DFT results

At the DFT-HSE06 level, BaCr2O5 in Pmmn (+3% uniaxial strain along [001]) shows a longest center-to-vertex distance in the O coordination polyhedron of 1.996 Å and an average transverse strain of -0.681 %.

At the DFT-HSE06 level, TaNO in C2/m (-1.6% biaxial strain in the (100) plane) shows a longest center-to-vertex distance in the O coordination polyhedron of 1.953 Å and a strain perpendicular to the (100) plane of 1.724 %.

According to DFT-PBEsol, TeSe3O in P1 (ε_[010] = +1.5%, uniaxial) has a longest center-to-vertex distance in the O coordination polyhedron of 2.148 Å and an average transverse strain of -0.251 %.

According to DFT-HSE06, sanmartinite (ZnWO4) ((010)-plane biaxial strain: +1%) has a longest center-to-vertex distance in the O coordination polyhedron of 2.129 Å and a strain perpendicular to the (010) plane of -1.025 %.

At the DFT-r2SCAN level, HfZr3O8 in P1 ((001)-plane biaxial strain: +1.5%) shows a longest center-to-vertex distance in the O coordination polyhedron of 2.295 Å and a strain perpendicular to the (001) plane of -1.000 %.